First-principles data

hexagonal IrZn (P-6m2, #187) / DFT (r2SCAN) / distance to the convex hull: 20 meV per atom / atomization energy per atom: 4.52 eV/atom / density of states at the Fermi level: 0.37 per eV per atom / bare Sommerfeld coefficient: 1.74 mJ/(mol K²) / mass density: 15.46 g/cm³ / formation energy E_f calculated with spin–orbit coupling (SOC): -0.220 eV/atom
monoclinic Pd3Au2Sn (P2/m, #10) / PBEsol+DMFT / electronic heat capacity coefficient: 3.102 mJ/(mol K²)
monoclinic Fe2O3 (C2/c, #15), element: Fe / harmonic phonons (r2SCAN+U, with PBEsol+U's Born charges) / r2SCAN+U top-to-bottom frequency ratio of the first phonon gap (1 if gapless): 1.03 / r2SCAN+U ZPE: 68.1 meV per atom / r2SCAN+U vibrational entropy S_vib at 298 K: 89.0 J/(mol K) / harmonic lattice specific heat at T = 298 K at the r²SCAN+U level: 94.5 J/(mol K) / average vibrational frequency of Fe atoms (r2SCAN+U): 257 1/cm / mean force constant of the iron sublattice at the r²SCAN+U level: 279 N/m [expt.: Fe2O3 (haematite, R-3c): heat capacity 103.85 J/(mol K) (298 K); Fe2O3 (hematite, R-3c): standard entropy 90 J/(mol K) (298 K)]
hexagonal NiCu (P63/mmc, #194) / DFT (r2SCAN) / vib. entropy (50 K): 3.0 J/(mol K) / vib. entropy (100 K): 15.0 J/(mol K) / vib. entropy (200 K): 39.8 J/(mol K) / vib. entropy (298 K): 57.6 J/(mol K) / vib. entropy (600 K): 91.0 J/(mol K) / vib. entropy (1000 K): 116.2 J/(mol K)
tetragonal FeCu2 (I4/mmm, #139) / DFT (r2SCAN) / distance to the convex hull: 100 meV per atom / atomization energy per atom: 4.05 eV/atom / density of states at the Fermi level: 0.49 per eV per atom / bare Sommerfeld coefficient: 3.42 mJ/(mol K²) / mass density: 8.67 g/cm³
La2IrSn4 (Amm2) / DFT (r2SCAN) / distance to the convex hull: 50 meV per atom / atomization energy per atom: 4.74 eV/atom / density of states at the Fermi level: 0.50 per eV per atom / bare Sommerfeld coefficient: 8.33 mJ/(mol K²) / mass density: 8.25 g/cm³ / formation energy E_f calculated with spin–orbit coupling (SOC): -0.731 eV/atom
tetragonal Ca2Rh3PdSn4 (P-4m2, #115) / DFT (r2SCAN) / distance to the convex hull: 29 meV per atom / atomization energy per atom: 4.41 eV/atom / density of states at the Fermi level: 0.67 per eV per atom / bare Sommerfeld coefficient: 15.7 mJ/(mol K²) / mass density: 7.46 g/cm³ / formation energy E_f calculated with spin–orbit coupling (SOC): -0.648 eV/atom
tetragonal MgIr2Si2 (P4/nmm, #129) / DFT (r2SCAN) / distance to the convex hull: 27 meV per atom / atomization energy per atom: 5.78 eV/atom / density of states at the Fermi level: 0.26 per eV per atom / bare Sommerfeld coefficient: 3.05 mJ/(mol K²) / mass density: 9.81 g/cm³ / formation energy E_f calculated with spin–orbit coupling (SOC): -0.703 eV/atom
orthorhombic CaLa2Mg2 (Cmcm, #63) / DFT (r2SCAN) / distance to the convex hull: 35 meV per atom / atomization energy per atom: 2.74 eV/atom / density of states at the Fermi level: 1.00 per eV per atom / bare Sommerfeld coefficient: 11.80 mJ/(mol K²) / mass density: 3.70 g/cm³
Ti0.92Hf0.08O2 glass / r2SCAN+rVV10 (remark: a learned potential made the glass) / S_vib(300 K): 2.07 k_B per atom / zero-point energy: 74.4 meV per atom
monoclinic CoTi6N3 (P21/m, #11) / DFT (r2SCAN) / distance to the convex hull: 91 meV per atom / atomization energy per atom: 5.99 eV/atom / density of states at the Fermi level: 0.49 per eV per atom / bare Sommerfeld coefficient: 11.6 mJ/(mol K²) / mass density: 5.39 g/cm³
monoclinic Ca2AgSn3 (Cm, #8) / DFT (r2SCAN) / distance to the convex hull: 80 meV per atom / atomization energy per atom: 3.28 eV/atom / density of states at the Fermi level: 0.39 per eV per atom / bare Sommerfeld coefficient: 5.58 mJ/(mol K²) / mass density: 5.69 g/cm³ / formation energy E_f calculated with spin–orbit coupling (SOC): -0.477 eV/atom